Calculated properties

* triclinic Cu$_{3}$H$_{2}$Mo$_{2}$O$_{10}$ in #2: r2SCAN meta-GGA 1D u$_{rms}$(Cu) at 298 K 0.097 Å, 1D u$_{rms}$(Mo) at 298 K 0.088 Å, 1D u$_{rms}$(O) at 298 K 0.118 Å, 1D u$_{rms}$(H) at 298 K 0.164 Å
* rhombohedral GaGeTe in #166: r2SCAN+rVV10 1D u$_{rms}$(Ga) at 298 K 0.118 Å, 1D u$_{rms}$(Ge) at 298 K 0.111 Å, 1D u$_{rms}$(Te) at 298 K 0.115 Å
* cubic CrSbSe in #198: r2SCAN meta-GGA 1D u$_{rms}$(Cr) at 298 K 0.077 Å, 1D u$_{rms}$(Sb) at 298 K 0.079 Å, 1D u$_{rms}$(Se) at 298 K 0.079 Å
* K6InTe4Cl in P63mc: r2SCAN+rVV10 1D u$_{rms}$(K) at 298 K 0.175 Å, 1D u$_{rms}$(In) at 298 K 0.130 Å, 1D u$_{rms}$(Te) at 298 K 0.158 Å, 1D u$_{rms}$(Cl) at 298 K 0.160 Å